Computed values

Measurements on CdSiAs2 (I-42d) find a band gap of 1.52 eV and a band gap of 1.55 eV (chalcopyrite, 298 K, direct). Calculations on chalcopyrite CdSiAs2 with HSE06 hybrid DFT yield a calculated smallest direct band-gap energy Eg,dir of 1.44 eV and a calculated electronic band gap Eg with SOC included of 1.39 eV.
Calculations on trigonal BaSn(SO4)2 in P-3 with r2SCAN shifted to the HSE06 gap yield a direct optical absorption onset E_onset at 1 μm⁻¹ of 5.16 eV, a calculated E_onset − Eg of 0.06 eV, a direct optical absorption onset E_onset at 10 μm⁻¹ of 5.16 eV, an optical absorption coefficient for vertical transitions at a wavelength of 589 nm of 0.00 per μm and an ideal PCE at 0.5 μm absorber thickness (direct transitions only) of 0.0 %.